| formula | case | method | remark | S (300 K, doping 1e+18 cm⁻³) [μV K⁻¹] | S (300 K, doping 1e+19 cm⁻³) [μV K⁻¹] | S (300 K, doping 1e+20 cm⁻³) [μV K⁻¹] | S (300 K, doping 1e+21 cm⁻³) [μV K⁻¹] |
|---|---|---|---|---|---|---|---|
| K2NiF4-type Rb2MgF4 | p-type carriers | HSE06 + SOC | The holes are so heavy that they may hop rather than move in bands, which the calculation assumes | 844 | 646 | 448 | 253 |